{"formula": "Mo3 N4 V1", "sg": "P-6m2", "case": "sheared by +3.6% between the [0001] and [1-100] axes", "xc": "PBEsol+DMFT", "maximum long-time d-shell magnetic moment in the paramagnetic phase [Bohr magnetons]": 0.081, "largest instantaneous d-shell magnetic moment [Bohr magnetons]": 1.672, "quasiparticle mass enhancement": 1.131}
{"formula": "Pb1 S1 Se1 Zn1", "sg": "R3m", "case": "under 1 GPa pressure", "xc": "r2SCAN+rVV10", "mean atomic volume [Å^3/atom]": 26.6}
{"formula": "Bi3 Cl16 Li3 Pb1 Zn1", "sg": "P-4", "xc": "r2SCAN+rVV10", "enthalpy of formation [eV per atom]": -1.48}
{"formula": "CsHg2AlTe4", "sg": "P3121", "case": "(01-12) surface", "xc": "r²SCAN", "surface formation energy [J/m²]": 0.19}
{"formula": "LaAlSe3", "sg": "C2/m", "xc": "r2SCAN+rVV10", "calculated direct band gap [eV]": 1.73}
{"formula": "Co1 Mg2 Ru1 Sb2", "sg": "Ibam", "xc": "r²SCAN", "calculated fundamental gap including spin–orbit effects [eV]": 0.00}
{"formula": "Au1 Mn2 N1", "sg": "P63/mmc", "xc": "r²SCAN", "avg. Bader vol. (Mn) [Å³]": 10.0, "avg. Bader vol. (Au) [Å³]": 20.9, "avg. Bader vol. (N) [Å³]": 10.8}
{"formula": "TaRu2", "sg": "Cmmm", "xc": "r²SCAN", "DOS(E_F) (with SOC) [per eV per atom]": 0.95, "spin-orbit-corrected cohesive energy E_coh [eV per atom]": 6.84}